- monoclinic Ti₂NbC in C2/m, monoclinic: r²SCAN phonon entropy at 50 K 6.4 J/(mol K), phonon entropy at 100 K 23.6 J/(mol K), phonon entropy at 200 K 59.6 J/(mol K), phonon entropy at 298 K 89.2 J/(mol K), phonon entropy at 600 K 150.8 J/(mol K), phonon entropy at 1000 K 199.6 J/(mol K)
- rhombohedral Ti₃InS₆ in R3̄, rhombohedral: PBEsol+DMFT electronic specific heat coefficient Cel/T 11.18 mJ/(mol K²)